{"compound": "Pb₃SSeTe", "space_group": "P3m1, #156", "system": "V_Te⁰ defect (site 2 of 2), vs. pure elements, 36 atoms/cell", "method": "r2SCAN", "ΔE_f [eV]": 2.13}
{"compound": "cadmium selenide/InₓGa₁₋ₓAs (x = 0.875) interface, (110) orientation, at the in-plane lattice constant of In₀.₈₇₅Ga₀.₁₂₅As", "method": "HSE06+SOC", "remark": "this method failed a lab check: barrier for electrons", "ΔE_c (In₀.₈₇₅Ga₀.₁₂₅As relative to CdSe) [eV]": -0.257}